We ran r²SCAN+U on rhombohedral K4MnF6 [R-3c, No. 167] and found that its mean Bader charge on potassium atoms is 0.88 e, its mean Bader charge on manganese atoms is 1.60 e and its mean Bader charge on fluorine atoms is -0.86 e.

We ran r2SCAN on tetragonal BaScNi4P4 [P4/mmm, No. 123] and found that its mean Bader charge on barium atoms is 1.31 e, its mean Bader charge on scandium atoms is 1.62 e, its mean Bader charge on nickel atoms is 0.03 e and its mean Bader charge on phosphorus atoms is -0.76 e.

We ran r2SCAN on rhombohedral La2Ni15Al2 [R-3m, No. 166] and found that its mean Bader charge on lanthanum atoms is 1.45 e, its mean Bader charge on nickel atoms is -0.40 e and its mean Bader charge on aluminum atoms is 1.57 e.

We ran r²SCAN+rVV10 on monoclinic Ba2USbSe6 [P21/c, No. 14] and found that its mean Bader charge on barium atoms is 1.49 e, its mean Bader charge on uranium atoms is 1.94 e, its mean Bader charge on antimony atoms is 1.14 e and its mean Bader charge on selenium atoms is -1.01 e.

We ran r2SCAN on rhombohedral K3B6O10Br [R3m, No. 160] and found that its mean Bader charge on potassium atoms is 0.87 e, its mean Bader charge on boron atoms is 2.43 e, its mean Bader charge on oxygen atoms is -1.64 e and its mean Bader charge on bromine atoms is -0.81 e.

We ran r²SCAN+rVV10 on C14H13BClF2N3O [P-1] and found that its mean Bader charge on carbon atoms is 0.29 e, its mean Bader charge on hydrogen atoms is 0.07 e, its mean Bader charge on boron atoms is 2.45 e, its mean Bader charge on oxygen atoms is -1.36 e, its mean Bader charge on nitrogen atoms is -1.36 e and its mean Bader charge on chlorine atoms is -0.21 e.

When orthorhombic Sr2InN2 [Cmce, No. 64] is calculated with r2SCAN, the mean Bader charge on strontium atoms is 1.45 e, the mean Bader charge on indium atoms is 0.46 e and the mean Bader charge on nitrogen atoms is -1.68 e.

We ran r2SCAN on strontium bromapatite (Sr5(PO4)3Br) and found that its mean Bader charge on strontium atoms is 1.67 e, its mean Bader charge on phosphorus atoms is 3.86 e, its mean Bader charge on oxygen atoms is -1.60 e and its mean Bader charge on bromine atoms is -0.79 e.